1. SrSnSe2 [Cm]: r²SCAN + SOC (remark: The undoped crystal's own electrons and holes change the coefficient by 10 μV/K or more up to 10¹⁸ per cm³ at 600 K and up to 10¹⁹ at 900 K, and the second set's often at heavier doping and lower temperature too. Those values hang on the gap, and on giving electrons and holes the same relaxation time. r2SCAN usually makes a gap too narrow. HSE06 gives these bands a gap of 0.62 eV) undoped Seebeck coefficient (300 K) 40 μV/K, undoped Seebeck coefficient (600 K) 15 μV/K, undoped Seebeck coefficient (900 K) 1 μV/K
2. tetragonal BaSi2P2 [P42mc, no. 105]: r²SCAN + SOC (remark: The undoped crystal's own electrons and holes change the coefficient by 10 μV/K or more up to 10¹⁸ per cm³ at 900 K, and the second set's often at heavier doping and lower temperature too. Those values hang on the gap, and on giving electrons and holes the same relaxation time. r2SCAN usually makes a gap too narrow. HSE06 gives these bands a gap of 1.33 eV) undoped Seebeck coefficient (600 K) 108 μV/K, undoped Seebeck coefficient (900 K) 35 μV/K
3. monoclinic SrPt4As6 [C2/c, no. 15]: r²SCAN + SOC (remark: The undoped crystal's own electrons and holes change the coefficient by 10 μV/K or more up to 10¹⁹ per cm³ at 600 K and up to 10²⁰ at 900 K, and the second set's often at heavier doping and lower temperature too. Those values, of which some even have their sign reversed, hang on the gap, and on giving electrons and holes the same relaxation time. r2SCAN usually makes a gap too narrow. HSE06 gives these bands a gap of 0.49 eV) undoped Seebeck coefficient (300 K) -119 μV/K, undoped Seebeck coefficient (600 K) -60 μV/K, undoped Seebeck coefficient (900 K) -62 μV/K
4. orthorhombic Ge3Te2Se [Pmmn, no. 59]: r²SCAN + SOC (remark: The undoped crystal's own electrons and holes change the coefficient by 10 μV/K or more up to 10¹⁹ per cm³ at 600 K and up to 10²⁰ at 900 K, and the second set's often at heavier doping and lower temperature too. Those values hang on the gap, and on giving electrons and holes the same relaxation time. r2SCAN usually makes a gap too narrow. HSE06 gives these bands a gap of 0.44 eV) undoped Seebeck coefficient (c, 300 K) -302 μV/K, undoped Seebeck coefficient (c, 600 K) -156 μV/K
5. rhombohedral Nb2Ru3Ge2 [R3m, no. 160]: HSE06 + SOC undoped Seebeck coefficient (a, 600 K) -77 μV/K, undoped Seebeck coefficient (a, 900 K) -52 μV/K, undoped Seebeck coefficient (c, 600 K) -561 μV/K, undoped Seebeck coefficient (c, 900 K) -374 μV/K
6. orthorhombic CuScHfS4 [Imma, no. 74]: r²SCAN + SOC (remark: The undoped crystal's own electrons and holes change the coefficient by 10 μV/K or more up to 10¹⁸ per cm³ at 300 K, up to 10¹⁹ at 600 K and up to 10²⁰ at 900 K, and the second set's often at heavier doping and lower temperature too. Those values, of which some even have their sign reversed, hang on the gap, and on giving electrons and holes the same relaxation time. r2SCAN usually makes a gap too narrow. HSE06 gives these bands a gap of 0.89 eV) undoped Seebeck coefficient (300 K) -138 μV/K, undoped Seebeck coefficient (600 K) -52 μV/K, undoped Seebeck coefficient (900 K) -30 μV/K
7. LaTe3 [Cmcm]: r²SCAN + SOC (remark: The undoped crystal's own electrons and holes change the coefficient by 10 μV/K or more up to 10²¹ per cm³ at 300 K, up to 10²¹ at 600 K and up to 10²¹ at 900 K, and the second set's often at heavier doping and lower temperature too. Those values, of which some even have their sign reversed, hang on the overlap, and on giving electrons and holes the same relaxation time. r2SCAN can close a real gap. HSE06 gives these bands no gap) undoped Seebeck coefficient (c, 300 K) -2 μV/K
8. monoclinic RbAg3S2 [C2/m, no. 12]: r²SCAN + SOC (remark: The undoped crystal's own electrons and holes change the coefficient by 10 μV/K or more up to 10¹⁸ per cm³ at 600 K and up to 10¹⁹ at 900 K, and the second set's often at heavier doping and lower temperature too. Those values, of which some even have their sign reversed, hang on the gap, and on giving electrons and holes the same relaxation time. r2SCAN usually makes a gap too narrow. HSE06 gives these bands a gap of 1.15 eV) undoped Seebeck coefficient (best conducting, 600 K) 12 μV/K, undoped Seebeck coefficient (best conducting, 900 K) 23 μV/K, undoped Seebeck coefficient (second, 300 K) -933 μV/K, undoped Seebeck coefficient (second, 600 K) -512 μV/K, undoped Seebeck coefficient (second, 900 K) -364 μV/K
9. hexagonal SrAs [P-62m, no. 189]: HSE06 + SOC undoped Seebeck coefficient (300 K) -495 μV/K, undoped Seebeck coefficient (600 K) -300 μV/K, undoped Seebeck coefficient (900 K) -242 μV/K
10. tetragonal BeCdGe2As4 [I-4, no. 82]: HSE06 + SOC undoped Seebeck coefficient (600 K) -234 μV/K, undoped Seebeck coefficient (900 K) -153 μV/K
11. rhombohedral CsNdTe2 [R-3m, no. 166]: r²SCAN + SOC undoped Seebeck coefficient (600 K) -74 μV/K, undoped Seebeck coefficient (900 K) -148 μV/K
12. monoclinic LaP7 [P21/c, no. 14]: HSE06 + SOC undoped Seebeck coefficient (900 K) -363 μV/K